Calculations on hexagonal ditantalum nitride (P-31m) with r2SCAN yield a Ta 5d PDOS at E$_F$ (states/eV/Ta atom) of 0.39 and a N 2p PDOS at E$_F$ (states/eV/N atom) of 0.036.
Calculations on ScRhSb (F-43m) with r2SCAN yield a Sc 3d PDOS at E$_F$ (states/eV/Sc atom) of 0.94, a Rh 4d PDOS at E$_F$ (states/eV/Rh atom) of 0.74, a Sb 5s PDOS at E$_F$ (states/eV/Sb atom) of 0.020 and a Sb 5p PDOS at E$_F$ (states/eV/Sb atom) of 0.72.
With r2SCAN, we obtain for Sc$_4$Ag$_3$Ga (R-3m) a Sc 3d PDOS at E$_F$ (states/eV/Sc atom) of 0.98, an Ag 4d PDOS at E$_F$ (states/eV/Ag atom) of 0.076, a Ga 4s PDOS at E$_F$ (states/eV/Ga atom) of 0.015 and a Ga 4p PDOS at E$_F$ (states/eV/Ga atom) of 0.38.
With r2SCAN, we obtain for Sr$_2$PdAlO$_6$ (R-3m) a Sr 4d PDOS at E$_F$ (states/eV/Sr atom) of 0.027, a Pd 4d PDOS at E$_F$ (states/eV/Pd atom) of 0.33, an Al 3p PDOS at E$_F$ (states/eV/Al atom) of 0.002 and an O 2p PDOS at E$_F$ (states/eV/O atom) of 0.28.
With r2SCAN, we obtain for W$_5$NiIr$_6$ (Immm) a W 5d PDOS at E$_F$ (states/eV/W atom) of 0.54, a Ni 3d PDOS at E$_F$ (states/eV/Ni atom) of 0.91 and an Ir 5d PDOS at E$_F$ (states/eV/Ir atom) of 0.36.
Calculations on SrLa$_{14}$Mg (P4/mmm) with r2SCAN yield a Sr 4d PDOS at E$_F$ (states/eV/Sr atom) of 0.64, a La 5d PDOS at E$_F$ (states/eV/La atom) of 1.22 and a La 4f PDOS at E$_F$ (states/eV/La atom) of 0.12.
Calculations on CaAl$_2$Ge$_2$ (P-3m1) with r2SCAN yield a Ca 3d PDOS at E$_F$ (states/eV/Ca atom) of 0.046, an Al 3p PDOS at E$_F$ (states/eV/Al atom) of 0.022, a Ge 4s PDOS at E$_F$ (states/eV/Ge atom) of 0.007 and a Ge 4p PDOS at E$_F$ (states/eV/Ge atom) of 0.054.
Calculations on La$_2$Pt$_4$InSb$_3$ (P-4m2) with r2SCAN yield a La 5d PDOS at E$_F$ (states/eV/La atom) of 0.48, a La 4f PDOS at E$_F$ (states/eV/La atom) of 0.10, a Pt 5d PDOS at E$_F$ (states/eV/Pt atom) of 0.21, an In 5s PDOS at E$_F$ (states/eV/In atom) of 0.091, an In 5p PDOS at E$_F$ (states/eV/In atom) of 0.28 and a Sb 5s PDOS at E$_F$ (states/eV/Sb atom) of 0.038.
With r2SCAN, we obtain for HfPt5Al (P4/mmm) a Hf 5d PDOS at E$_F$ (states/eV/Hf atom) of 0.18, a Pt 5d PDOS at E$_F$ (states/eV/Pt atom) of 0.27 and an Al 3p PDOS at E$_F$ (states/eV/Al atom) of 0.13.
With r2SCAN, we obtain for D019 Mg$_{0.75}$Cd$_{0.25}$ a Cd 4d PDOS at E$_F$ (states/eV/Cd atom) of 0.005.
Calculations on Y$_4$BS$_3$ (Cmmm) with r2SCAN yield an Y 4d PDOS at E$_F$ (states/eV/Y atom) of 0.37, a B 2p PDOS at E$_F$ (states/eV/B atom) of 0.26 and a S 3p PDOS at E$_F$ (states/eV/S atom) of 0.054.
With r2SCAN, we obtain for CaYCu$_2$ (P4/mmm) a Ca 3d PDOS at E$_F$ (states/eV/Ca atom) of 0.63, an Y 4d PDOS at E$_F$ (states/eV/Y atom) of 1.00 and a Cu 3d PDOS at E$_F$ (states/eV/Cu atom) of 0.098.
Calculations on La$_5$Sc$_4$Si$_4$ (I4/m) with r2SCAN yield a La 5d PDOS at E$_F$ (states/eV/La atom) of 0.63, a La 4f PDOS at E$_F$ (states/eV/La atom) of 0.051, a Sc 3d PDOS at E$_F$ (states/eV/Sc atom) of 0.56 and a Si 3p PDOS at E$_F$ (states/eV/Si atom) of 0.13.
Calculations on MnGe (manganese monogermanide) (P6/mmm) with r2SCAN yield a Mn 3d PDOS at E$_F$ (states/eV/Mn atom) of 0.43, a Ge 4s PDOS at E$_F$ (states/eV/Ge atom) of 0.010 and a Ge 4p PDOS at E$_F$ (states/eV/Ge atom) of 0.14.
With r2SCAN, we obtain for YSc$_2$Pd$_4$Al (R-3m) an Y 4d PDOS at E$_F$ (states/eV/Y atom) of 0.71, a Sc 3d PDOS at E$_F$ (states/eV/Sc atom) of 0.83, a Pd 4d PDOS at E$_F$ (states/eV/Pd atom) of 0.15 and an Al 3p PDOS at E$_F$ (states/eV/Al atom) of 0.46.
With r2SCAN, we obtain for BaZn$_2$Ge$_2$ (P4/nmm) a Ba 5d PDOS at E$_F$ (states/eV/Ba atom) of 0.22, a Zn 3d PDOS at E$_F$ (states/eV/Zn atom) of 0.015, a Ge 4s PDOS at E$_F$ (states/eV/Ge atom) of 0.035 and a Ge 4p PDOS at E$_F$ (states/eV/Ge atom) of 0.47.
With r2SCAN, we obtain for Ti$_2$MoIn (P4/mmm) a Ti 3d PDOS at E$_F$ (states/eV/Ti atom) of 0.85, a Mo 4d PDOS at E$_F$ (states/eV/Mo atom) of 0.45, an In 5s PDOS at E$_F$ (states/eV/In atom) of 0.009 and an In 5p PDOS at E$_F$ (states/eV/In atom) of 0.30.
With r²SCAN+rVV10, we obtain for In2Ta3Se6 (P-6m2) an In 5s PDOS at E$_F$ (states/eV/In atom) of 0.024, an In 5p PDOS at E$_F$ (states/eV/In atom) of 0.093, a Ta 5d PDOS at E$_F$ (states/eV/Ta atom) of 0.75 and a Se 4p PDOS at E$_F$ (states/eV/Se atom) of 0.093.
Calculations on Sc$_2$InSn (P4/mmm) with r2SCAN yield a Sc 3d PDOS at E$_F$ (states/eV/Sc atom) of 0.78, an In 5s PDOS at E$_F$ (states/eV/In atom) of 0.081, an In 5p PDOS at E$_F$ (states/eV/In atom) of 0.28, a Sn 5s PDOS at E$_F$ (states/eV/Sn atom) of 0.056 and a Sn 5p PDOS at E$_F$ (states/eV/Sn atom) of 0.23.
With r2SCAN, we obtain for SrMoCoP$_2$ (I-4m2) a Sr 4d PDOS at E$_F$ (states/eV/Sr atom) of 0.15, a Mo 4d PDOS at E$_F$ (states/eV/Mo atom) of 1.22, a Co 3d PDOS at E$_F$ (states/eV/Co atom) of 1.43 and a P 3p PDOS at E$_F$ (states/eV/P atom) of 0.12.
With r2SCAN, we obtain for MgHfAuZn (F-43m) a Hf 5d PDOS at E$_F$ (states/eV/Hf atom) of 0.73, an Au 5d PDOS at E$_F$ (states/eV/Au atom) of 0.11 and a Zn 3d PDOS at E$_F$ (states/eV/Zn atom) of 0.009.
Calculations on Ti$_4$V$_2$Si$_3$C$_3$ (C2/c) with r2SCAN yield a Ti 3d PDOS at E$_F$ (states/eV/Ti atom) of 0.60, a V 3d PDOS at E$_F$ (states/eV/V atom) of 0.93, a Si 3p PDOS at E$_F$ (states/eV/Si atom) of 0.15 and a C 2p PDOS at E$_F$ (states/eV/C atom) of 0.052.
With r2SCAN, we obtain for MgIrZn$_2$ (Fm-3m) an Ir 5d PDOS at E$_F$ (states/eV/Ir atom) of 0.55 and a Zn 3d PDOS at E$_F$ (states/eV/Zn atom) of 0.009.
Calculations on ErZnGa (P6$_3$/mmc) with r2SCAN yield an Er 5d PDOS at E$_F$ (states/eV/Er atom) of 0.78, a Zn 3d PDOS at E$_F$ (states/eV/Zn atom) of 0.017, a Ga 4s PDOS at E$_F$ (states/eV/Ga atom) of 0.007 and a Ga 4p PDOS at E$_F$ (states/eV/Ga atom) of 0.23.
Calculations on K$_5$Np$_2$F$_{12}$ (P-1) with r²SCAN+U yield a Np 6d PDOS at E$_F$ (states/eV/Np atom) of 0.042, a Np 5f PDOS at E$_F$ (states/eV/Np atom) of 4.06 and a F 2p PDOS at E$_F$ (states/eV/F atom) of 0.042.
With r2SCAN, we obtain for MgRuSn (Imma) a Ru 4d PDOS at E$_F$ (states/eV/Ru atom) of 0.77, a Sn 5s PDOS at E$_F$ (states/eV/Sn atom) of 0.030 and a Sn 5p PDOS at E$_F$ (states/eV/Sn atom) of 0.31.
With r2SCAN, we obtain for YPd$_6$Zn$_6$ (Immm) an Y 4d PDOS at E$_F$ (states/eV/Y atom) of 0.79, a Pd 4d PDOS at E$_F$ (states/eV/Pd atom) of 0.21 and a Zn 3d PDOS at E$_F$ (states/eV/Zn atom) of 0.012.
Calculations on RhPtCuGa (F-43m) with r2SCAN yield a Rh 4d PDOS at E$_F$ (states/eV/Rh atom) of 0.63, a Pt 5d PDOS at E$_F$ (states/eV/Pt atom) of 0.28, a Cu 3d PDOS at E$_F$ (states/eV/Cu atom) of 0.16, a Ga 4s PDOS at E$_F$ (states/eV/Ga atom) of 0.024 and a Ga 4p PDOS at E$_F$ (states/eV/Ga atom) of 0.12.
With r2SCAN, we obtain for La$_2$CoGe (P2$_1$/m) a La 5d PDOS at E$_F$ (states/eV/La atom) of 0.74, a La 4f PDOS at E$_F$ (states/eV/La atom) of 0.065, a Co 3d PDOS at E$_F$ (states/eV/Co atom) of 0.58, a Ge 4s PDOS at E$_F$ (states/eV/Ge atom) of 0.031 and a Ge 4p PDOS at E$_F$ (states/eV/Ge atom) of 0.31.
Calculations on Sr$_2$Zn$_3$GaSn$_4$ (P-4m2) with r2SCAN yield a Sr 4d PDOS at E$_F$ (states/eV/Sr atom) of 0.15, a Zn 3d PDOS at E$_F$ (states/eV/Zn atom) of 0.007, a Ga 4s PDOS at E$_F$ (states/eV/Ga atom) of 0.14, a Ga 4p PDOS at E$_F$ (states/eV/Ga atom) of 0.17, a Sn 5s PDOS at E$_F$ (states/eV/Sn atom) of 0.048 and a Sn 5p PDOS at E$_F$ (states/eV/Sn atom) of 0.29.
With r²SCAN+rVV10, we obtain for CaLaTe$_2$ (R-3m) a Ca 3d PDOS at E$_F$ (states/eV/Ca atom) of 0.26, a La 5d PDOS at E$_F$ (states/eV/La atom) of 1.18, a La 4f PDOS at E$_F$ (states/eV/La atom) of 0.17, a Te 5s PDOS at E$_F$ (states/eV/Te atom) of 0.003 and a Te 5p PDOS at E$_F$ (states/eV/Te atom) of 0.069.
With r2SCAN, we obtain for La2NiZn7 (P-4m2) a La 5d PDOS at E$_F$ (states/eV/La atom) of 1.52, a La 4f PDOS at E$_F$ (states/eV/La atom) of 0.11, a Ni 3d PDOS at E$_F$ (states/eV/Ni atom) of 0.66 and a Zn 3d PDOS at E$_F$ (states/eV/Zn atom) of 0.012.